orthorhombic GdCo₂CmO₆ in Pmc2₁, 155Gd Mössbauer parameters; r2SCAN meta-GGA; Gd IS (vs. SmPd₃ source): 0.55 mm/s; e²qQ for Gd: -5.63 mm/s; electric field gradient V_zz at Gd: -12.8 ×10²¹ V/m²; EFG asymmetry (Gd): 0.29
tetragonal Sr₂Gd₂Ge₂O in I4/mmm, 155Gd Mössbauer parameters; r2SCAN meta-GGA; Gd IS (vs. SmPd₃ source): 0.38 mm/s; e²qQ for Gd: -5.30 mm/s; electric field gradient V_zz at Gd: -12.0 ×10²¹ V/m²; EFG asymmetry (Gd): 0.28